RPBE against the same mixture relaxed again gives NbMo2N3 (#31) (compare: mixture) a RPBE energy relative to the mixture of competing phases of 55 meV per atom.